DFT results

## Mg3Ru2In5 (R-3m)
r2SCAN results
total spin moment: 0.00 μB/formula unit

## Co₂In₂Si₃ (R3̄m)
r2SCAN results
total spin moment: 0.00 μB/formula unit